DFT results

[DFT-r2SCAN] YRuSi2 (P21/m): electric field gradient (EFG) Vzz at yttrium nuclei = 1.36 ×10²¹ V/m², quadrupole asymmetry parameter for yttrium = 0.43, electric field gradient (EFG) Vzz at ruthenium nuclei = -3.49 ×10²¹ V/m², quadrupole asymmetry parameter for ruthenium = 0.54, Ru NQCC (absolute value) = 38.8 MHz, highest ν_NQR(Ru) = 11.1 MHz
[DFT-r2SCAN] LaRhSe (P3m1): electric field gradient (EFG) Vzz at lanthanum nuclei = 0.90 ×10²¹ V/m², quadrupole asymmetry parameter for lanthanum = 0.00, La NQCC (absolute value) = 4.49 MHz, highest ν_NQR(La) = 0.961 MHz, electric field gradient (EFG) Vzz at rhodium nuclei = 16.8 ×10²¹ V/m², quadrupole asymmetry parameter for rhodium = 0.00
[r2SCAN+rVV10] Sn2Na2RbCl7 (Imm2, no. 44): electric field gradient (EFG) Vzz at rubidium nuclei = 0.74 ×10²¹ V/m², quadrupole asymmetry parameter for rubidium = 0.68, Rb NQCC (absolute value) = 2.40 MHz, highest ν_NQR(Rb) = 1.29 MHz, electric field gradient (EFG) Vzz at sodium nuclei = 0.45 ×10²¹ V/m², quadrupole asymmetry parameter for sodium = 0.71
[DFT-r2SCAN] Sn4Ni2LaSr (Amm2, no. 38): electric field gradient (EFG) Vzz at strontium nuclei = 2.15 ×10²¹ V/m², quadrupole asymmetry parameter for strontium = 0.59, Sr NQCC (absolute value) = 15.9 MHz, highest ν_NQR(Sr) = 2.57 MHz, electric field gradient (EFG) Vzz at lanthanum nuclei = 4.70 ×10²¹ V/m², quadrupole asymmetry parameter for lanthanum = 0.71
[DFT-r2SCAN] RuNiVGe (I-4m2, no. 119): electric field gradient (EFG) Vzz at vanadium nuclei = 0.83 ×10²¹ V/m², quadrupole asymmetry parameter for vanadium = 0.00, V NQCC (absolute value) = 1.05 MHz, highest ν_NQR(V) = 0.224 MHz, electric field gradient (EFG) Vzz at nickel nuclei = -0.89 ×10²¹ V/m², quadrupole asymmetry parameter for nickel = 0.00
[DFT-r2SCAN] Ba2Au6SnSi (R-3m): electric field gradient (EFG) Vzz at silicon nuclei = 1.66 ×10²¹ V/m², quadrupole asymmetry parameter for silicon = 0.00
[r2SCAN+rVV10] Bi5Ti3Na (P6/mmm, no. 191): electric field gradient (EFG) Vzz at sodium nuclei = 0.11 ×10²¹ V/m², quadrupole asymmetry parameter for sodium = 0.00, Na NQCC (absolute value) = 0.284 MHz, highest ν_NQR(Na) = 0.142 MHz, electric field gradient (EFG) Vzz at titanium nuclei = -6.03 ×10²¹ V/m², quadrupole asymmetry parameter for titanium = 0.48
[DFT-r2SCAN] GaCu2Ba5 (I4/mcm, no. 140): electric field gradient (EFG) Vzz at copper nuclei = 2.19 ×10²¹ V/m², quadrupole asymmetry parameter for copper = 0.80, Cu NQCC (absolute value) = 11.6 MHz, highest ν_NQR(Cu) = 6.40 MHz
[r2SCAN+rVV10] C24H24I2S2Si2 (P-1, no. 2): electric field gradient (EFG) Vzz at silicon nuclei = 2.85 ×10²¹ V/m², quadrupole asymmetry parameter for silicon = 0.10, electric field gradient (EFG) Vzz at sulfur nuclei = 18.4 ×10²¹ V/m², quadrupole asymmetry parameter for sulfur = 0.88, S NQCC (absolute value) = 31.0 MHz, highest ν_NQR(S) = 17.4 MHz
[r2SCAN+rVV10] NbCs2I4Cl2 (I4/mmm, no. 139): electric field gradient (EFG) Vzz at cesium nuclei = -1.91 ×10²¹ V/m², quadrupole asymmetry parameter for cesium = 0.00, Cs NQCC (absolute value) = 0.158 MHz, highest ν_NQR(Cs) = 0.034 MHz, electric field gradient (EFG) Vzz at niobium nuclei = 2.68 ×10²¹ V/m², quadrupole asymmetry parameter for niobium = 0.00
[DFT-r2SCAN] Na2RaSn (Pmmn): electric field gradient (EFG) Vzz at tin nuclei = 5.88 ×10²¹ V/m², quadrupole asymmetry parameter for tin = 0.09
[DFT-r2SCAN] SnAu6Mn (C2/m, no. 12): electric field gradient (EFG) Vzz at manganese nuclei = 1.17 ×10²¹ V/m², quadrupole asymmetry parameter for manganese = 0.38, Mn NQCC (absolute value) = 9.35 MHz, highest ν_NQR(Mn) = 2.73 MHz, electric field gradient (EFG) Vzz at tin nuclei = 5.09 ×10²¹ V/m², quadrupole asymmetry parameter for tin = 0.37
[r2SCAN+U] OsCuPbO5 (C2/c, no. 15): electric field gradient (EFG) Vzz at lead nuclei = 19.6 ×10²¹ V/m², electric field gradient (EFG) Vzz at copper nuclei = -3.27 ×10²¹ V/m², quadrupole asymmetry parameter for copper = 0.52, Cu NQCC (absolute value) = 17.4 MHz, highest ν_NQR(Cu) = 9.08 MHz
[DFT-r2SCAN] GaMg2LaN (Cmcm, no. 63): electric field gradient (EFG) Vzz at lanthanum nuclei = 14.7 ×10²¹ V/m², quadrupole asymmetry parameter for lanthanum = 0.02, La NQCC (absolute value) = 73.2 MHz, highest ν_NQR(La) = 15.7 MHz, electric field gradient (EFG) Vzz at magnesium nuclei = -2.03 ×10²¹ V/m², quadrupole asymmetry parameter for magnesium = 0.60
[r2SCAN+rVV10] Ba4Cu (Cmce): electric field gradient (EFG) Vzz at copper nuclei = -0.76 ×10²¹ V/m², quadrupole asymmetry parameter for copper = 0.68, Cu NQCC (absolute value) = 4.04 MHz, highest ν_NQR(Cu) = 2.17 MHz
[DFT-r2SCAN] GdOsIrSi2 (I-4m2): electric field gradient (EFG) Vzz at gadolinium nuclei = -13.9 ×10²¹ V/m², quadrupole asymmetry parameter for gadolinium = 0.00, Gd NQCC (absolute value) = 428 MHz, highest ν_NQR(Gd) = 214 MHz, electric field gradient (EFG) Vzz at silicon nuclei = -1.43 ×10²¹ V/m², quadrupole asymmetry parameter for silicon = 0.71
[r2SCAN+rVV10] Au4Sr2GeSb3 (P-4m2, no. 115): electric field gradient (EFG) Vzz at strontium nuclei = 1.22 ×10²¹ V/m², quadrupole asymmetry parameter for strontium = 0.39, Sr NQCC (absolute value) = 9.00 MHz, highest ν_NQR(Sr) = 1.48 MHz, electric field gradient (EFG) Vzz at germanium nuclei = -12.5 ×10²¹ V/m², quadrupole asymmetry parameter for germanium = 0.00
[r2SCAN+U] FeSrF5 (Immm, no. 71): electric field gradient (EFG) Vzz at strontium nuclei = 7.90 ×10²¹ V/m², quadrupole asymmetry parameter for strontium = 0.11, Sr NQCC (absolute value) = 58.3 MHz, highest ν_NQR(Sr) = 9.70 MHz, electric field gradient (EFG) Vzz at iron nuclei = -6.08 ×10²¹ V/m², quadrupole asymmetry parameter for iron = 0.69
[DFT-r2SCAN] CuPdNb3 (I4mm, no. 107): electric field gradient (EFG) Vzz at palladium nuclei = -1.74 ×10²¹ V/m², quadrupole asymmetry parameter for palladium = 0.00, Pd NQCC (absolute value) = 27.8 MHz, highest ν_NQR(Pd) = 8.34 MHz, electric field gradient (EFG) Vzz at copper nuclei = -0.51 ×10²¹ V/m², quadrupole asymmetry parameter for copper = 0.00
[DFT-r2SCAN] Ga6Zn6Mg (Immm, no. 71): electric field gradient (EFG) Vzz at magnesium nuclei = 1.56 ×10²¹ V/m², quadrupole asymmetry parameter for magnesium = 0.08, Mg NQCC (absolute value) = 7.50 MHz, highest ν_NQR(Mg) = 2.25 MHz
[DFT-r2SCAN] YNi4Sn2 (I4/mcm): electric field gradient (EFG) Vzz at tin nuclei = 10.4 ×10²¹ V/m², quadrupole asymmetry parameter for tin = 0.31
[DFT-r2SCAN] BiNa5O5 (C2/m, no. 12): electric field gradient (EFG) Vzz at bismuth nuclei = 46.5 ×10²¹ V/m², quadrupole asymmetry parameter for bismuth = 0.16, Bi NQCC (absolute value) = 475 MHz, highest ν_NQR(Bi) = 79.0 MHz
[DFT-r2SCAN] Pd6Mg8Sc (R-3, no. 148): electric field gradient (EFG) Vzz at scandium nuclei = 4.24 ×10²¹ V/m², quadrupole asymmetry parameter for scandium = 0.00, Sc NQCC (absolute value) = 22.5 MHz, highest ν_NQR(Sc) = 4.83 MHz, electric field gradient (EFG) Vzz at palladium nuclei = 5.67 ×10²¹ V/m², quadrupole asymmetry parameter for palladium = 0.02
[DFT-r2SCAN] ScCo6Ge4Si2 (P6/mmm): electric field gradient (EFG) Vzz at scandium nuclei = -1.99 ×10²¹ V/m², quadrupole asymmetry parameter for scandium = 0.00, Sc NQCC (absolute value) = 10.6 MHz, highest ν_NQR(Sc) = 2.27 MHz, electric field gradient (EFG) Vzz at cobalt nuclei = -1.99 ×10²¹ V/m², quadrupole asymmetry parameter for cobalt = 0.64